Simulation summary

* hexagonal Ti$_{4}$GaC$_{2}$As (space group P$\bar{6}$m2, hexagonal): r²SCAN cell volume V 107.7 Å³, number of formula units Z 1
* trigonal ReNb$_{2}$S$_{3}$Se$_{3}$ (space group P3m1, trigonal): rev-vdW-DF2 cell volume V (9 atoms) 176.1 Å³
* cubic ordered Si$_{0.5}$Sn$_{0.5}$ (space group I2$_{1}$3, cubic): PET-OMat-S (machine-learned potential) cell volume V 390.9 Å³, number of atoms in the cell 16
* K3ZrBBr10 (space group R3m): r²SCAN cell volume V (hexagonal axes) 1854 Å³, number of atoms in the cell 45
* rhombohedral Tl$_{3}$Bi$_{3}$PuS$_{8}$ (space group R$\bar{3}$m, rhombohedral): r2SCAN+rVV10 cell volume V (hexagonal axes, Z = 3) 1265 Å³
* orthorhombic ordered In$_{0.8}$Al$_{0.2}$N (space group Imm2, orthorhombic): PBEsol cell volume V (20 atoms) 286.9 Å³, volume per atom 14.34 Å³
* Zr2PdCu2 (space group I4/mmm): PBEsol cell volume V 160.4 Å³, number of atoms in the cell 10
* orthorhombic Pb$_{3}$(B$_{3}$O$_{7}$)(NO$_{3}$) (space group Pnma, orthorhombic): vdW-DF3-opt2 cell volume V (68 atoms) 922.1 Å³, volume per atom 13.56 Å³
* hexagonal NaPt$_{3}$AgB (space group P6/mmm, hexagonal): r²SCAN cell volume V (Z = 2) 196.9 Å³, volume per atom 16.41 Å³
* trigonal Cd$_{2}$HgSTe$_{2}$ (space group P3m1, trigonal): Stillinger-Weber (force field) cell volume V 184.0 Å³, number of atoms in the cell 6
* tetragonal Ta$_{2}$O$_{5}$ (tantalum(V) oxide) (space group I4/mmm, tetragonal): PBEsol cell volume V 264.4 Å³, number of atoms in the cell 14
* Si3C2Ge (space group I-4m2): PET-OMAD-S (machine-learned potential) cell volume V 158.3 Å³, number of formula units Z 2
* tetragonal K$_{2}$TaNbO$_{6}$ (space group P4/mmm, tetragonal): PET-OMat-S (machine-learned potential) cell volume V 132.0 Å³, number of formula units Z 1, volume per atom 13.20 Å³
* triclinic Ba$_{7}$ScW$_{8}$O$_{32}$ (space group P1, triclinic): PBEsol cell volume V 754.6 Å³, number of atoms in the cell 48
* rhombohedral InCu$_{2}$Sn$_{4}$ (space group R$\bar{3}$m, rhombohedral): PET-OMAD-S (machine-learned potential) cell volume V (hexagonal axes) 470.8 Å³, number of formula units Z 3
* C16 Zr$_{2}$Ni (space group I4/mcm, tetragonal): CHGNet 0.3.0 (machine-learned potential) cell volume V 223.7 Å³, number of formula units Z 4